With r2SCAN meta-GGA, we obtain for Sr2Pt2Ge in C2/c a principal EFG component V_zz at the Sr site of 8.34 ×10²¹ V/m², a strontium electric field gradient (EFG) asymmetry parameter of 0.91, a magnitude of the Sr quadrupole coupling constant of 61.5 MHz, a highest nuclear quadrupole resonance frequency of strontium of 9.53 MHz and a principal EFG component V_zz at the Ge site of -1.97 ×10²¹ V/m².
With r²SCAN+U, we obtain for Ac2KO6U in Pnnm, #58 a principal EFG component V_zz at the K site of -6.61 ×10²¹ V/m², a potassium electric field gradient (EFG) asymmetry parameter of 0.25, a magnitude of the K quadrupole coupling constant of 9.64 MHz, a highest nuclear quadrupole resonance frequency of potassium of 4.87 MHz, a principal EFG component V_zz at the Ac site of 27.6 ×10²¹ V/m² and an actinium electric field gradient (EFG) asymmetry parameter of 0.88.
With r2SCAN meta-GGA, we obtain for Ga2MgSiSr in Imm2, #44 a principal EFG component V_zz at the Sr site of 3.40 ×10²¹ V/m², a strontium electric field gradient (EFG) asymmetry parameter of 0.30, a magnitude of the Sr quadrupole coupling constant of 25.1 MHz, a highest nuclear quadrupole resonance frequency of strontium of 4.15 MHz, a principal EFG component V_zz at the Mg site of -1.09 ×10²¹ V/m² and a magnesium electric field gradient (EFG) asymmetry parameter of 0.08.
With r2SCAN meta-GGA, we obtain for AgF6SrTl in P4_2nm, #102 a principal EFG component V_zz at the Tl site of 10.2 ×10²¹ V/m², a thallium electric field gradient (EFG) asymmetry parameter of 0.45, a principal EFG component V_zz at the Ag site of 3.56 ×10²¹ V/m², a silver electric field gradient (EFG) asymmetry parameter of 0.46, a principal EFG component V_zz at the Sr site of 5.18 ×10²¹ V/m² and a strontium electric field gradient (EFG) asymmetry parameter of 0.20.
With r2SCAN meta-GGA, we obtain for CuGa4Ni5 in P4/mmm, #123 a principal EFG component V_zz at the Cu site of 1.31 ×10²¹ V/m², a copper electric field gradient (EFG) asymmetry parameter of 0.00, a magnitude of the Cu quadrupole coupling constant of 6.96 MHz and a highest nuclear quadrupole resonance frequency of copper of 3.48 MHz.
With r²SCAN+rVV10, we obtain for HfK2Pu2Se6 in C2/m, #12 a principal EFG component V_zz at the K site of -1.31 ×10²¹ V/m², a potassium electric field gradient (EFG) asymmetry parameter of 0.19, a magnitude of the K quadrupole coupling constant of 1.91 MHz, a highest nuclear quadrupole resonance frequency of potassium of 0.959 MHz, a principal EFG component V_zz at the Hf site of -2.38 ×10²¹ V/m² and a hafnium electric field gradient (EFG) asymmetry parameter of 0.87.
Calculations on Cl3CrFRb2 in Immm, #71 with r²SCAN+U+rVV10 yield a principal EFG component V_zz at the Rb site of 2.23 ×10²¹ V/m², a rubidium electric field gradient (EFG) asymmetry parameter of 0.51, a magnitude of the Rb quadrupole coupling constant of 7.21 MHz, a highest nuclear quadrupole resonance frequency of rubidium of 3.76 MHz, a principal EFG component V_zz at the Cr site of 8.82 ×10²¹ V/m² and a chromium electric field gradient (EFG) asymmetry parameter of 0.15.
Calculations on K2TaF7 in Pnma with r2SCAN meta-GGA yield a principal EFG component V_zz at the Ta site of 17.7 ×10²¹ V/m², a tantalum electric field gradient (EFG) asymmetry parameter of 0.20, a magnitude of the Ta quadrupole coupling constant of 1360 MHz and a highest nuclear quadrupole resonance frequency of tantalum of 290 MHz.